Computed values

- Np2O2Se in P-3m1: r2SCAN meta-GGA ΔE to next VB (same spin) 0.00 eV
- MnGeS$_3$O$_{12}$ in R3c: r2SCAN+U distance to the convex hull 0.0 meV per atom, D$_{calc}$ 3.16 g/cc
- Al$_4$Ga$_2$La in Cmmm: r2SCAN meta-GGA volume per atom 19 Å³/atom
- ZrAl$_3$ (001) (I4/mmm)/InVO$_4$ (011) (Cmcm): r2SCAN+rVV10 (remark: this method failed a lab check: work of separation) work of separation 1.75 J m⁻²
- perovskite YTiO3 in Pnma: r2SCAN+U site-averaged Ti spin moment (incl. induced contributions) 1 μB
- Zn$_2$Ag$_5$F$_{12}$ in C2/m: HSE06 hybrid DFT magnitude of the largest Ag magnetic moment within atomic spheres 0.60 μB
- AuPdF$_6$ in P-1: r2SCAN meta-GGA distance to the convex hull 53 meV per atom, cohesion energy 2.86 eV/atom, D$_{calc}$ 6.35 g/cc, spin-orbit-corrected formation energy per atom -1.272 eV/atom
- AuGaSiO5 in Pmma: r2SCAN meta-GGA net magnetization 0.0 μB per atom